Cu2InS3 in Fdd2 / HSE06 / computed E_gap 0.0 eV
tetragonal Ti₄RuCo₄Ni in P4/mmm, (001)-plane biaxial strain: -1.5% / PBEsol / computed E_gap 0.0 eV
tetragonal K₄CdV₅O₁₅Cl in P4 / HSE06 / computed E_gap 3.5 eV
tetragonal EuBi₃O₄Br₄ in P4mm / r2SCAN+rVV10 / computed E_gap 0.0 eV